Li₂MgPb intermetallic (F-43m) / DFT-PBEsol / lowest principal resistivity ρ_min at room temperature (phonon scattering only) 47.31 μΩ·cm / resistivity anisotropy ρ_max/ρ_min 1.00 / phonon contribution to the electrical resistivity at 77 K (Ziman formula) 8.39 μΩ·cm / phonon-limited (1/ρ)(dρ/dT) at room temperature 0.36 % per K / Drude relaxation time at room temperature 21.6 fs / unscreened plasma energy ħω_p calculated with the PBEsol functional 2.19 eV
GeSSe (P3m1) / DFT-HSE06 / calculated VBM–CBM gap 0.67 eV
K₂IF (P4/mmm) / DFT-PBEsol (remark: doubtful: the cell and its end members may not have kept one structure) / mixing energy relative to KI and KF in the Fm-3m structure 262.3 meV atom⁻¹
ilmenite-type CaPbO3 (R-3) / a calculation of effective masses (r2SCAN on HSE06's structure, without spin-orbit coupling) / avg. mh* 4.52 m0 / conduction-band density of states effective mass 0.39 m0 / electron effective mass in the lightest direction 0.38 m0 / heaviest principal electron mass 0.44 m0 / splitting between the lowest and next conduction bands at the conduction band minimum 2.61 eV / valence-band DOS effective mass 19.49 m0